DFT results

compound & space group & functional & result \\
\hline
DyNiGa$_3$ & #63 & PBE & cell volume V (Z = 4) 352.2 Å³; volume per atom 17.61 Å³ \\
ordered Mg$_{0.5}$Zn$_{0.5}$ & #63 & PET-OMAD-S (machine-learned potential) & cell volume V 140.6 Å³; number of atoms in the cell 8 \\
Ta5Hf2 & I4/mmm & r2SCAN & cell volume V 269.8 Å³; number of atoms in the cell 14 \\
Y3In & P63/mmc & PBEsol & cell volume V (8 atoms) 219.8 Å³; volume per atom 27.48 Å³ \\
HfRuNiZn & #47 & optPBE-vdW & cell volume V (Z = 1) 58.96 Å³ \\
ZrHfGaC & #156 & HSE06 & cell volume V 265.8 Å³; number of formula units Z 4; volume per atom 16.62 Å³ \\
In2SiTe & I-42d & r2SCAN & cell volume V (Z = 4) 510.7 Å³ \\
Ag8Si & C2/m & GFN1-xTB (tight binding) & cell volume V (18 atoms) 329.7 Å³; volume per atom 18.32 Å³ \\
Cd7Ga & P-6m2 & PBEsol & cell volume V 164.8 Å³; number of atoms in the cell 8; volume per atom 20.60 Å³ \\
Nb$_2$Ga & #189 & r²SCAN-L & cell volume V 155.9 Å³; number of atoms in the cell 9 \\
dirhenium decachloride (ReCl$_5$) & #15 & r²SCAN+rVV10 & cell volume V (24 atoms) 573.1 Å³ \\
C$_{14}$H$_{12}$F$_4$At$_2$N$_2$ & #14 & HSE06+D3 & cell volume V 828.8 Å³; number of formula units Z 2 \\